Calculated properties

Q: What does r²SCAN give for HfMnRh4Zn2 (P4/mmm)?
A: The EFG Vzz (Hf) is 0.48 ×10²¹ V/m², the η of the EFG at Hf is 0.60, the magnitude of e²qQ/h at the Hf site is 38.8 MHz, the maximum hafnium nuclear quadrupole resonance (NQR) frequency is 8.00 MHz, the EFG Vzz (Mn) is -0.48 ×10²¹ V/m² and the η of the EFG at Mn is 0.93.

Task: estimate the r2SCAN+SOC result for hole-type charge carriers in C6H12MgO14P2 (P-1) (remark: The holes are so heavy that they may hop rather than move in bands, which the calculation assumes).
Answer: Seebeck coefficient α for a doping density of 1e+18/cm³ at 600 K 776 uV/K, Seebeck coefficient α for a doping density of 1e+19/cm³ at 600 K 578 uV/K, Seebeck coefficient α for a doping density of 1e+20/cm³ at 600 K 380 uV/K and Seebeck coefficient α for a doping density of 1e+21/cm³ at 600 K 180 uV/K

Q: What does r2SCAN+rVV10 give for NaY2PaS6 (R3)?
A: The electron band mass is 25.00 m_e.

Q: What does HSE06 give for the (Lu_Hf–Si_Hf) defect complex in m-HfO2 (remark: some electrons of Lu_Hf–Si_Hf(-3) may be the host's own; some electrons of Si_Hf(-2) may be the host's own)?
A: The binding energy Eb for Fermi level at the conduction band minimum (energy cost of separating the pair) is -0.17 eV.

Task: estimate the r2SCAN+D3(BJ) result for CsMgAgTe2 (Cmme).
Answer: frequency of the lowest Γ-point optical mode (negative values denote imaginary frequencies) -25.99 cm^-1, orientationally averaged electronic relative permittivity εr,∞ 5.047 and long-wavelength refractive index n∞ averaged over polarisation directions 2.247

Task: estimate the r2SCAN+SOC result for electrons in KH3F4 (R-3c).
Answer: Seebeck coefficient α for a doping density of 1e+18/cm³ at 600 K -516 uV/K, Seebeck coefficient α for a doping density of 1e+19/cm³ at 600 K -319 uV/K and Seebeck coefficient α for a doping density of 1e+20/cm³ at 600 K -140 uV/K

Q: What does r2SCAN+rVV10 give for BiMo2O7(O3) (P21/m)?
A: The μ_0M_s is 0.064 T.

Q: What does r2SCAN+rVV10 give for monoclinic HfTe3(001) deposited on fcc Cu(110), lattice match 4?
A: The ideal work of separation (W_sep) is 1.30 J/m², the shortest distance across the interface is 2.51 Å and the Φ(HfTe3) − Φ(Cu) is 0.456 eV.